{"formula": "cubic TiVTc2", "sg": "Fm-3m, cubic", "xc": "r2SCAN", "interband ε2 (3 eV)": 31, "interband ε2 (5 eV)": 17}
{"formula": "Sc4Pd5Au", "sg": "C2/m", "xc": "r2SCAN", "interband ε2 (3 eV)": 9.2, "interband ε2 (5 eV)": 11}